DFT results

Formula  Symmetry  Theory  Remark  Result
Li₃CoO  R3̄m, rhombohedral  DFT-PBEsol  another spin order may be lower  magnetic moment per formula unit 2.00 μB
Zr₅CrN₆  C2/m, monoclinic  optB86b-vdW  not the ground state  total spin moment 2.64 μB per formula unit
CaI₂  P3̄m1, trigonal  r²SCAN+rVV10  -  total spin moment 0.00 μB per formula unit
Ca₂Mo₃O₈  Cm, monoclinic  DFT-r2SCAN  -  total spin moment per formula unit 0.00 μB
Ba3NiO4  R-3c  DFT-r2SCAN  the magnetic order is undecided  total magnetic moment 2.0 μB per formula unit
Sr₄Zn₃GaH₄  Pmm2, orthorhombic  DFT-r2SCAN  -  total spin moment 0.00 μB per formula unit
PuZn₂  Fd3̄m, cubic  TM  other calculations of this phase find no net moment  total magnetic moment 5.44 μB/formula unit
Cu2Be3Se4  C2  DFT-r2SCAN  -  net moment 0.00 μB/formula unit
Pt₂Au₂S₃  I4₁/amd, tetragonal  r²SCAN+rVV10  -  total magnetic moment 0.00 μB/formula unit
Rb₈AuIn₁₁  R3̄c, rhombohedral  DFT-r2SCAN  -  total spin moment per formula unit 0.00 μB
Co₂PtNi₂  R3m, rhombohedral  DFT-PBEsol  another spin order may be lower  total spin moment 4.87 μB/formula unit
Hf₄CuSi₂  Cmmm, orthorhombic  DFT-r2SCAN  -  total magnetic moment 0.00 μB per formula unit
C30H15IN9  P1  PBEsol+D3(BJ)  -  magnetic moment per formula unit 0.43 μB
Sr₂FePdO₆  R3̄, rhombohedral  r²SCAN+U  -  net magnetic moment 0.00 μB/formula unit
CuBe4AlO6  R-3m  r²SCAN+U  -  magnetic moment 0.00 μB per formula unit
Ce3Ni4Si4  Immm  DFT-r2SCAN  the magnetic order is undecided  net magnetic moment 0.00 μB/formula unit
PdIn₂  Pm3̄m, cubic  DFT-r2SCAN  -  net magnetic moment 0.00 μB/formula unit
TiVMoN3  R3  DFT-PBEsol  -  total magnetic moment per formula unit 0.00 μB
Na2Ba2UO2S4  P-1  DFT-r2SCAN  -  total spin moment 0.00 μB/formula unit
Y4As3Se  Pm-3m  DFT-r2SCAN  -  net moment 0.00 μB/formula unit
Mo4NiH5  I4/m  DFT-r2SCAN  -  total spin moment 0.00 μB/formula unit
stannite-type CuZn₂InS₄  -  r²SCAN+rVV10  -  net moment 0.00 μB/formula unit
Sr3Au4Al4  I-43m  DFT-r2SCAN  -  total magnetic moment 0.00 μB per formula unit
NaCrF₆  R3̄, rhombohedral  DFT-r2SCAN  the magnetic order is undecided  M_tot 1.00 μB per formula unit
SrSc2O4  Pnma  DFT-r2SCAN  -  net moment 0.00 μB/formula unit
Ir₂CuBe₃  P3̄m1, trigonal  DFT-r2SCAN  -  magnetic moment per formula unit 0.00 μB
Cd4ZnBe3S8  P1  r²SCAN+rVV10  -  magnetic moment per formula unit 0.00 μB
Rh3Co4  R-3m  r²SCAN+rVV10  another spin order may be lower  magnetic moment per formula unit 9.86 μB
FeGa₅  I4/mcm, tetragonal  DFT-PBEsol  -  magnetic moment 0.75 μB per formula unit
murashkoite (FeP)  -  DFT-r2SCAN  -  magnetic moment per formula unit 0.00 μB
CuTaMoO6  R3  DFT-r2SCAN  -  total magnetic moment per formula unit 0.00 μB
Rb₃PuO₄(OH)₂·H₂O  P2₁/c, monoclinic  r²SCAN+U  -  M_tot 1.00 μB per formula unit